melt-quenched amorphous Ge₂₄Se₆₂Te₁₄
functional: r²SCAN+rVV10
remark: a learned potential made the glass; its conductivities tend to be high
Cahill-Watson-Pohl minimum thermal conductivity at T = 300 K: 0.24 W m⁻¹ K⁻¹
Cahill minimum lattice thermal conductivity κ_min at high temperature: 0.24 W m⁻¹ K⁻¹
longitudinal sound velocity: 2.10 km/s
transverse speed of sound: 1.13 km/s

melt-quenched amorphous Ti₀.₅₃Ga₀.₃Si₀.₁₇O₁.₈₅
functional: r²SCAN+rVV10
remark: a learned potential made the glass
Cahill-Watson-Pohl minimum thermal conductivity at T = 300 K: 1.1 W m⁻¹ K⁻¹
Cahill minimum lattice thermal conductivity κ_min at high temperature: 1.3 W m⁻¹ K⁻¹
longitudinal sound velocity: 5.93 km/s
transverse speed of sound: 3.14 km/s

amorphous Zr57Si26Hf17 oxide
functional: r²SCAN+rVV10
remark: a learned potential made the glass
Cahill-Watson-Pohl minimum thermal conductivity at T = 300 K: 1.0 W m⁻¹ K⁻¹
Cahill minimum lattice thermal conductivity κ_min at high temperature: 1.2 W m⁻¹ K⁻¹
longitudinal sound velocity: 5.61 km/s
transverse speed of sound: 2.99 km/s

melt-quenched amorphous Si₀.₄₅N₀.₅₅ (density 2.8 g/cm³)
functional: r²SCAN+rVV10
remark: a learned potential made the glass
Cahill-Watson-Pohl minimum thermal conductivity at T = 300 K: 1.5 W m⁻¹ K⁻¹
Cahill minimum lattice thermal conductivity κ_min at high temperature: 2.3 W m⁻¹ K⁻¹
longitudinal sound velocity: 9.81 km/s
transverse speed of sound: 5.95 km/s